| compound | symmetry | theory | result |
|---|---|---|---|
| Al4P3As | Amm2 | PW91 | unit-cell volume 343.4 Å³; number of atoms in the cell 16 |
| Co4VZrSi4 | C2/m | DFT (PBEsol) | volume of the conventional unit cell (Z = 2) 254.0 Å³; volume per atom 12.70 Å³ |
| NbPtS3Se | Pm | rVV10 | unit cell volume 121.7 Å³; number of atoms in the cell 6 |
| Hf3C2 | P4/mbm | PET-OMat-S (machine-learned potential) | unit cell volume (Z = 2) 136.5 Å³ |
| Sc4As3 | Pnma | r²SCAN+rVV10 | unit-cell volume 593.9 Å³; number of atoms in the cell 28; volume per atom 21.21 Å³ |
| TiZrN2 | P4/mmm | r2SCAN meta-GGA | cell volume V 43.69 Å³; number of formula units Z 1; volume per atom 10.92 Å³ |
| Al2InB3N6 | P31m | PET-MAD-S 1.6 (machine-learned potential) | unit cell volume (12 atoms) 106.8 Å³ |
| Y2TeH4 | R-3m | MACE-MPA-0 (machine-learned potential) | unit cell volume (hexagonal axes, 21 atoms) 294.3 Å³ |